tetragonal NbPt6Sn in P4/mmm by GGA-PBEsol => density of states within about 0.2 eV of the Fermi level 0.657 states/eV per atom, shear modulus (Hill average) 77.08 GPa, Young's modulus (Hill average) 209.2 GPa, elastic constant C11 348.8 GPa, elastic constant C12 200.8 GPa, elastic constant C13 192.3 GPa
Ca2PtIn in Amm2 by r²SCAN => volume 26.8 Å³/atom
orthorhombic BaSr3O4 in Cmmm, point defect N_{O}, 4i position, fractional coordinates 0, 0.26, 0 by r2SCAN with HSE06 band edges => emission width at 300 K (hole capture at charge -1) 0.53 eV
orthorhombic SrHf4N6 in Cmcm by r²SCAN => mean Bader basin volume (Sr) 15.4 Å³, mean Bader basin volume (Hf) 10.8 Å³, mean Bader basin volume (N) 14.2 Å³
EuAl2Ge2 in P-3m1 by r²SCAN => interband ε2 (0.5 eV) 12, interband ε2 (0.75 eV) 8.5, interband ε2 (1 eV) 9.4, interband ε2 (1.25 eV) 5.7, interband ε2 (1.5 eV) 8.7, interband ε2 (2 eV) 11
LiB2C2 in Pnnm by r²SCAN => density 1.95 g/cm³, energy above competing phases 216 meV/atom, cohesive energy 5.92 eV/atom, states at Fermi level 0.23 per eV per atom
trigonal GeAsTe3 in P-31m by HSE06 + spin-orbit coupling => undoped carriers of each sign (300 K) 2.4e+14 per cm³, undoped carriers of each sign (600 K) 1.4e+17 per cm³, undoped carriers of each sign (900 K) 1.9e+18 per cm³
rhombohedral Mg2Ir3Si in R-3m, 193Ir Mössbauer effect by r²SCAN => isomer shift against Ir metal (Ir) 0.41 mm/s